Ca1 S4 Ti2 (C2/m, No. 12) by r2SCAN → Ca-3d N(EF) per eV per Ca atom 0.045, Ti-3d N(EF) per eV per Ti atom 0.66, S-3p N(EF) per eV per S atom 0.050
Ca2La2RhPt2 (C2/m) by r2SCAN → Ca-3d N(EF) per eV per Ca atom 0.32, La-5d N(EF) per eV per La atom 0.88, La-4f N(EF) per eV per La atom 0.066, Rh-4d N(EF) per eV per Rh atom 0.19, Pt-5d N(EF) per eV per Pt atom 0.12